DFT results

1. TiSO5 (Pnma): SevenNet-0 (machine-learned potential) unit cell volume (Z = 4) 396.3 Å³
2. HfSeTe (P-3m1): optB88-vdW unit cell volume 171.0 Å³, number of atoms in the cell 6
3. Ti3Co4 intermetallic (I4/mmm): DFT (PBEsol) unit cell volume (Z = 2) 175.9 Å³
4. yttrium palladium germanide Y2Pd2Ge (Immm): r2SCAN meta-GGA unit cell volume (10 atoms) 204.7 Å³
5. indium aluminum nitride InAl7N8 (P3m1): DFT (PBEsol) unit cell volume (16 atoms) 176.7 Å³
6. BaFe2PAs (I4mm): PET-MAD-S 1.6 (machine-learned potential) unit cell volume 187.5 Å³, number of atoms in the cell 10
7. Pb2Bi (P6/mmm): SevenNet-0 (machine-learned potential) unit cell volume (Z = 1) 96.00 Å³
8. epsilon-Ag3Sn: DFT (PBE) unit cell volume (Z = 2) 155.4 Å³
9. AsTe3 (P4/mmm): DFT (PBEsol) unit cell volume 113.2 Å³, number of atoms in the cell 4
10. Sc4B3Bi (Pcca): r2SCAN meta-GGA unit cell volume (Z = 8) 1039 Å³
11. cesium zinc gallium sulfide CsZnGaS3 (P222_1): r2SCAN meta-GGA unit cell volume (12 atoms) 290.2 Å³
12. Ir2Co (C2/m): r2SCAN meta-GGA unit cell volume 159.1 Å³, number of atoms in the cell 12